First-principles data

## Ba-In-Bi compound Ba2InBi3 [No. 62]
r²SCAN+rVV10 results
occupied Bi 6s band centre relative to E_F: -10.68 eV
number of 6p electrons per bismuth atom in filled states: 3.9
occupied Bi 6p band centre relative to E_F: -2.12 eV

## La10As3Se7 [No. 12]
r²SCAN+rVV10 results
occupied As 4p band centre relative to E_F: -2.74 eV
number of 4p electrons per selenium atom in filled states: 4.5
occupied Se 4p band centre relative to E_F: -4.37 eV